1. trigonal Hf₅C₂ in #164: DFT (r2SCAN) total spin moment per formula unit 0.00 μB
2. tetragonal CdZn₄Se₅ in #119: hybrid DFT (HSE06) total spin moment per formula unit 0.00 μB
3. orthorhombic Th₃Os in #63: DFT (r2SCAN) total spin moment per formula unit 0.00 μB
4. MgPtO3 in Fddd: r²SCAN+U total spin moment per formula unit 0.00 μB
5. Ti2PdIn in I4/mmm: DFT-PBEsol total spin moment per formula unit 0.00 μB
6. NbV2MoSe6 in R3: DFT-PBEsol (remark: doubtful; another spin order may be lower) total spin moment per formula unit 1.71 μB
7. FeNi2 in I4/mmm: DFT-PBE total spin moment per formula unit 3.84 μB
8. Fe3Co2Pd in P-3m1: WC (remark: another spin order may be lower) total spin moment per formula unit 12.32 μB
9. monoclinic Na₃PbF₆ in #14: DFT (r2SCAN) total spin moment per formula unit 0.00 μB
10. tetragonal MnSi₄ in #139: HSE12 (remark: another spin order may be lower) total spin moment per formula unit 1.94 μB
11. Mg2MnVO4 in R-3m: r²SCAN+U total spin moment per formula unit 0.00 μB
12. NiPt3S4 in P42/m: DFT (r2SCAN) total spin moment per formula unit 0.00 μB